Rb2KAgF6 (#87) by r2SCAN -> magnetization M 0.00 Bohr magnetons per atom
CaLa3Au4 (#139) by r2SCAN -> elastic stiffness C11 90.8 GPa, elastic stiffness C12 58.4 GPa, elastic stiffness C13 53.6 GPa, elastic stiffness C33 97.6 GPa, elastic stiffness C44 13.4 GPa, elastic stiffness C66 22.2 GPa
Ba3(UO2)2(As2O7)(AsO4)2 (#15) by r2SCAN shifted to the HSE06 gap -> static refractive index n(0) 1.78, ε∞ 3.17, RI at 589 nm 1.81, zero-frequency electronic birefringence Δn(0) 0.080, birefringence value (Δn) at λ = 589 nm 0.077, Abbe no. 42
HfZrS3Se (#8) by B3PW91 -> calculated band gap 1.94 eV
V3Ru3Ga2 (#160) by HSE06 (remark: doubtful: it includes the strain energy of another functional's geometry) -> ΔHf -0.56 eV atom⁻¹
HfCrGe (#62) by r2SCAN -> maximum sphere-projected spin moment 2.83 Bohr magnetons, altermagnetic stabilisation energy, min E_other − min EAM -197 meV per magnetic atom
YMg2Co (Cmcm) by r2SCAN -> Curie–Weiss temperature 217 K
SrPb2Se3 (#71) by r2SCAN+rVV10 shifted to the HSE06 gap -> calculated energy difference ΔE (absorption onset minus band gap) 0.18 eV, threshold energy for direct absorption of 10 per micrometer 2.19 eV, ideal solar cell efficiency η (thickness L = 0.5 μm, direct absorption) 21.3 %